{"formula": "Sr-Au-Sn compound Sr₂AuSn₆", "sg": "Amm2, orthorhombic", "xc": "r2SCAN", "total DOS at the Fermi energy calculated with SOC [per eV per atom]": 0.36}
{"formula": "Ni-Rh-Pt compound Ni₉RhPt₂", "sg": "P4/mmm, tetragonal", "xc": "r2SCAN", "total DOS at the Fermi energy calculated with SOC [per eV per atom]": 1.22, "E_coh with spin-orbit coupling [eV/atom]": 4.77}
{"formula": "Ti5Sn3Se", "sg": "P63/mcm", "xc": "r2SCAN", "total DOS at the Fermi energy calculated with SOC [per eV per atom]": 0.55}
{"formula": "D019 WCo₃", "sg": "P6₃/mmc, hexagonal", "xc": "r2SCAN", "total DOS at the Fermi energy calculated with SOC [per eV per atom]": 0.68, "E_coh with spin-orbit coupling [eV/atom]": 5.28}
{"formula": "In-Sn-Bi compound InSn₂Bi", "sg": "Pmmn, orthorhombic", "xc": "r2SCAN+rVV10", "total DOS at the Fermi energy calculated with SOC [per eV per atom]": 0.45}
{"formula": "thorium magnesium germanide ThMgGe₂", "sg": "I4/mmm, tetragonal", "xc": "r2SCAN", "total DOS at the Fermi energy calculated with SOC [per eV per atom]": 0.09}
{"formula": "Ba-Ca-Pt compound Ba₂Ca₃Pt₄", "sg": "P2₁/c, monoclinic", "xc": "r2SCAN", "total DOS at the Fermi energy calculated with SOC [per eV per atom]": 0.37}
{"formula": "Mg2Au4AlSn", "sg": "R-3m", "xc": "r2SCAN", "total DOS at the Fermi energy calculated with SOC [per eV per atom]": 0.27}
{"formula": "Ba-Pd-Pt-Ga compound BaPd₂PtGa₄", "sg": "R3̄m, rhombohedral", "xc": "r2SCAN", "total DOS at the Fermi energy calculated with SOC [per eV per atom]": 0.32}
{"formula": "lanthanum bismuth antimonide La₆BiSb₅", "sg": "C2/m, monoclinic", "xc": "r2SCAN+rVV10", "total DOS at the Fermi energy calculated with SOC [per eV per atom]": 0.11}
{"formula": "Ti-Mo-Au compound Ti₄MoAu₃", "sg": "P4/mmm, tetragonal", "xc": "r2SCAN", "total DOS at the Fermi energy calculated with SOC [per eV per atom]": 0.84}
{"formula": "lanthanum lead antimonide La₂PbSb", "sg": "Cmcm, orthorhombic", "xc": "r2SCAN+rVV10", "total DOS at the Fermi energy calculated with SOC [per eV per atom]": 0.54}
{"formula": "Mg2Ag2Au5", "sg": "P-1", "xc": "r2SCAN", "total DOS at the Fermi energy calculated with SOC [per eV per atom]": 0.27}
{"formula": "Ti-Ta-Fe compound TiTaFe₂", "sg": "P4/mmm, tetragonal", "xc": "r2SCAN", "total DOS at the Fermi energy calculated with SOC [per eV per atom]": 0.56, "E_coh with spin-orbit coupling [eV/atom]": 5.49}
{"formula": "Rh2TaGe", "sg": "I4/mmm", "xc": "r2SCAN", "total DOS at the Fermi energy calculated with SOC [per eV per atom]": 0.53}
{"formula": "Ni-Pd-Au compound NiPd₃Au₄", "sg": "I4/mmm, tetragonal", "xc": "r2SCAN", "total DOS at the Fermi energy calculated with SOC [per eV per atom]": 0.58}